Compound	Symmetry	Method	Remark	M_tot per f.u. [μ_B]
GdNiGa2	Cmmm	WC	other calculations of this phase find no net moment	7.11
rhombohedral Tl3NbO4	R3m, no. 160	r²SCAN+rVV10	-	0.00
ZrCuSn2	P4/nmm	r2SCAN meta-GGA	-	0.00
triclinic NaFeGe3O8	P-1, no. 2	r2SCAN meta-GGA	-	0.00
cubic Ti3SnO	Pm-3m, no. 221	r2SCAN meta-GGA	-	3.40
tetragonal Sc4IrPd3	P4/mmm, no. 123	r2SCAN meta-GGA	-	0.06
tetragonal CrRh2Sn	I4/mmm, no. 139	MS0	-	0.00
trigonal WVS3Te	P3m1, no. 156	rVV10	another spin order may be lower	0.81
(O2)Al2F8	P-1	r²SCAN+rVV10	-	0.00
triclinic Y2ZnNiSe5	P1, no. 1	r²SCAN+rVV10	-	0.15
monoclinic InGa2S3	Cm, no. 8	r2SCAN meta-GGA	-	0.00
monoclinic Fe3Ni2	C2/m, no. 12	GGA-PBEsol	-	8.76
Sr2NiSeO6	I4/m	LDA+U	not the ground state	2.0
cubic HgW4O12	Im-3m, no. 229	r2SCAN meta-GGA	-	0.27
orthorhombic Mn3Co2NiGe6	Cmmm, no. 65	DFT-LDA	another spin order may be lower	4.02
monoclinic La2ZnPtO6	P2_1/c, no. 14	r²SCAN+rVV10	-	0.00